Calculated properties

NbCuK2S4 (Fddd); HSE06; unit cell volume: 1745 Å³; number of formula units Z: 8
MoP2 (P21); r²SCAN; unit cell volume (6 atoms): 88.51 Å³; volume per atom: 14.75 Å³